## PbSnS₂ in R-3m
HSE results
calculated bandgap: 0.16 eV
observed: PbSnS2 (Pnma): optical gap 1.05 eV

## RbAu₂Br₇ in P1
HSE results
calculated bandgap: 1.45 eV

## Mg₂SiO₄ in Fd-3m, (001)-plane biaxial strain: -0.8%
HSE06@PBE results
calculated bandgap: 7.05 eV
observed: unstrained Mg2SiO4 (forsterite, Pnma): band gap 7.8 eV

## AgReO₄ in Cmcm
HSE results
calculated bandgap: 3.76 eV